Computed values

4H-SiC, Zn_{C}, 2b site (1/3, 2/3, 0.44) by HSE06 hybrid DFT (remark: further charges may be stable) -> (1+/0) donor level above the valence band 1.65 eV, (1+/0) donor level below the conduction band 1.49 eV, (0/1-) acceptor level above the valence band 2.29 eV, (0/1-) acceptor level below the conduction band 0.85 eV, (1-/2-) double acceptor level above the valence band 2.78 eV, (1-/2-) double acceptor level below the conduction band 0.36 eV
NbAlBaO5 [No. 15], H_{i} by HSE06 hybrid DFT -> (1+/0) donor level above the valence band 4.01 eV, (1+/0) donor level below the conduction band 0.47 eV, (0/1-) acceptor level above the valence band 4.31 eV, (0/1-) acceptor level below the conduction band 0.17 eV
K2Zn(H2P2O7)2·2H2O [P-1], Mn on Zn's site by HSE06 hybrid DFT (remark: further charges may be stable) -> (2+/1+) double donor level above the valence band 0.97 eV, (2+/1+) double donor level below the conduction band 6.17 eV, (1+/0) donor level above the valence band 2.43 eV, (1+/0) donor level below the conduction band 4.70 eV
AlCuTeS [No. 9], F_{S} by HSE06 hybrid DFT -> (1+/1-) transition level above the valence band 1.36 eV, (1+/1-) transition level below the conduction band 1.12 eV
ZrHfO4 [No. 7], (Ga_{Hf}–W_{Hf}) defect complex, ordered alloy phase by PBE0 (remark: a level of Ga_Hf–W_Hf may be missing) -> (2+/1+) double donor level above the valence band 0.94 eV, (1+/0) donor level above the valence band 3.71 eV, (0/1-) acceptor level above the valence band 4.19 eV, (1-/2-) double acceptor level above the valence band 5.18 eV
Wadsley–Roth Nb9O25P [No. 82], Mo_{Nb}, 8g site at (0.11, 0.22, -0.01) by HSE06 hybrid DFT (remark: further charges may be stable; By its imaginary polar vibration the perfect crystal would distort at 0 K, and these numbers are for the undistorted form) -> (1+/0) donor level above the valence band 2.92 eV, (1+/0) donor level below the conduction band 0.76 eV
normal spinel TiMg2O4, F_{O} by r2SCAN with HSE06 band edges -> (1+/0) donor level above the valence band 4.51 eV, (1+/0) donor level below the conduction band 1.79 eV, (0/1-) acceptor level above the valence band 5.40 eV, (0/1-) acceptor level below the conduction band 0.90 eV
Cd3SeS2 [Fdd2], Dy on Cd's site, site 16b at 0.0 0.25 0 by r2SCAN+rVV10 with HSE06 band edges (remark: 4f levels left out) -> (1+/0) donor level above the valence band 1.87 eV, (1+/0) donor level below the conduction band 0.02 eV
amorphous Si33.33O66.67, Ta_{Si}, mean of the individual site values by HSE06 hybrid DFT (remark: this method failed its lab check; a learned potential made the glass; HSE06 spreads holes too much in silica) -> (1+/0) donor level above the valence band 4.64 eV, (1+/0) donor level below the conduction band 2.85 eV, (0/1-) acceptor level above the valence band 6.06 eV, (0/1-) acceptor level below the conduction band 1.43 eV
C7H10Al3FNO12P3 [P-1], H vacancy, site 2i at 0.07 0.42 0.41 by r2SCAN+rVV10 with HSE06 band edges -> (0/1-) acceptor level above the valence band 4.28 eV, (0/1-) acceptor level below the conduction band 0.90 eV
α-TeO2, Sb_{Te} by r2SCAN with HSE06 band edges -> (0/1-) acceptor level above the valence band 1.22 eV, (0/1-) acceptor level below the conduction band 2.94 eV
GeTa2O6 [No. 9], H_{i} by HSE06 hybrid DFT -> (1+/1-) transition level above the valence band 2.72 eV, (1+/1-) transition level below the conduction band 0.58 eV
ferroelectric LiNbO3 [R3c], Hf on Li's site by DD-RSH-CAM -> (3+/2+) triple donor level above the valence band 4.77 eV, (3+/2+) triple donor level below the conduction band 1.44 eV
Bi3Al5O12 [Ia-3d], Cr on Al's site, site 24d at 0.38 0 0.25 by r2SCAN with HSE06 band edges (remark: further charges may be stable) -> (3+/2+) triple donor level above the valence band 0.88 eV, (3+/2+) triple donor level below the conduction band 3.48 eV, (2+/1+) double donor level above the valence band 1.19 eV, (2+/1+) double donor level below the conduction band 3.17 eV, (1+/0) donor level above the valence band 2.53 eV, (1+/0) donor level below the conduction band 1.83 eV
ScVO2(SeO3)2 [P21/c], interstitial V by DD-RSH-CAM -> (4+/2+) transition level above the valence band 1.07 eV, (4+/2+) transition level below the conduction band 4.68 eV, (2+/1-) transition level above the valence band 3.30 eV, (2+/1-) transition level below the conduction band 2.45 eV
KGeH3 [No. 11], K_{i} by HSE06 hybrid DFT -> (1+/0) donor level above the valence band 2.93 eV, (1+/0) donor level below the conduction band 0.18 eV
Bi2Ba2O7 [No. 74], Bi_{Ba}, site 4a: 0 0 0 by DD-RSH-CAM (remark: further charges may be stable) -> (1+/0) donor level above the valence band 2.29 eV, (1+/0) donor level below the conduction band 0.01 eV
Cd4Te3S [No. 31], F_{S} by DD-RSH-CAM -> (1+/1-) transition level above the valence band 1.61 eV, (1+/1-) transition level below the conduction band 0.45 eV
Ag2P3 [No. 12], V_{P}, 8j site at (0.17, 0.38, 0.68) by HSE06 hybrid DFT -> (1+/1-) transition level above the valence band 0.70 eV, (1+/1-) transition level below the conduction band 0.32 eV
beta-V2O5 [P21/m], interstitial O by r2SCAN+rVV10 with HSE06 band edges -> (2+/1+) double donor level above the valence band 0.48 eV, (2+/1+) double donor level below the conduction band 2.41 eV, (1+/0) donor level above the valence band 2.00 eV, (1+/0) donor level below the conduction band 0.89 eV
Ga2SbP [No. 122], C_{P} by r2SCAN with HSE06 band edges -> (0/1-) acceptor level above the valence band 0.03 eV, (0/1-) acceptor level below the conduction band 1.57 eV
α-GaN, (F_{i}–H_{i}) defect complex by HSE06 hybrid DFT (remark: F_i–H_i(+2) can rearrange into a lower defect; F_i–H_i can rearrange into a lower defect) -> (2+/1+) double donor level above the valence band 0.03 eV, (2+/1+) double donor level below the conduction band 3.17 eV
LiAlGe [F-43m], Ge on Al's site by r2SCAN with HSE06 band edges -> (1+/0) donor level above the valence band 0.40 eV, (1+/0) donor level below the conduction band 0.01 eV
SnAg2Te2Se [No. 36], V_{Ag} by r2SCAN+rVV10 with HSE06 band edges -> (0/1-) acceptor level above the valence band 0.08 eV, (0/1-) acceptor level below the conduction band 0.45 eV